DFT results

crystal	symmetry	functional	remark	total spin moment [μB per formula unit]
sodium calcium orthosilicate	Pc, no. 7	DFT (PBEsol)	-	0.00
ScPtBi	F4̄3m, no. 216	DFT (r2SCAN)	-	0.00
beryllium selenide	P4₂/mnm, no. 136	hybrid DFT (HSE06)	-	0.00
Cr₅S₈	C2/m, no. 12	DFT (r2SCAN)	the magnetic order is undecided	14.00
Y2AsO	Pmmn	DFT (r2SCAN)	-	0.00
Bi₄As₂Te₃	P3̄m1, no. 164	r²SCAN+D4	-	0.00
PdCoNi₆	R3̄m, no. 166	DFT (PBEsol)	another spin order may be lower	5.57
rubidium ferrite	Cc, no. 9	r²SCAN+U	-	0.00
RbCrTe₂O₈	P3̄, no. 147	DFT (PBEsol)	another spin order may be lower	3.0
FePd₅Au₄	P4/mmm, no. 123	DFT (r2SCAN)	-	0.00
Pd2Si	P-62m	optB88-vdW	-	0.00
YNi₁₀Si₂	P4/nmm, no. 129	DFT (r2SCAN)	-	0.00
LiSr₂Cu₃Se₄	Pm, no. 6	r²SCAN+rVV10	-	0.00
CoPd2	I4/mmm	mBEEF	-	2.64
FeAlRh₂O₆	Pmma, no. 51	r²SCAN+U	-	0.00
Sn₅O₆	P2₁/c, no. 14	r²SCAN+rVV10	-	0.00
Cd2FeGeO5	P4/nmm	DFT (r2SCAN)	another spin order may be lower	4.16
Cs₄Pa₃USe₁₂	Im3̄m, no. 229	r²SCAN+rVV10	-	0.00
ilmenite-type zinc metatitanate	R3̄, no. 148	r²SCANh	-	0.00
CuZr2Te4	Fd-3m	DFT (r2SCAN)	-	0.00
RbTcF₄	C2/c, no. 15	PBE0	-	0.00
vysotskite (palladium(II) sulfide)	-	DFT (PBE)	-	0.00
Sc₄Mn₃Al₁₆	P4/mmm, no. 123	DFT (r2SCAN)	-	0.00
KLiMn₃O₆	C2, no. 5	DFT-LDA	doubtful: the run may have ended in a false, metastable or unconverged electronic or spin state; another spin order may be lower	4.98
MnSnPAs	I212121	DFT (PBEsol)	not the ground state	3.10
EuI3O9	P21/c	DFT (r2SCAN)	-	6.00
NbMoS₄	Pm, no. 6	r²SCAN+rVV10	-	0.00
Ti₃Sn	Fm3̄m, no. 225	DFT (PBEsol)	-	1.53
TiTaO₄	P2/c, no. 13	HISS	-	1.00
NaTaN2	P2/c	DFT (r2SCAN)	-	0.00
SrNbV₂O₈	P3̄m1, no. 164	r²SCAN+U	-	1.00
U₃W₂Co₉B₄	P6/mmm, no. 191	DFT (r2SCAN)	-	2.36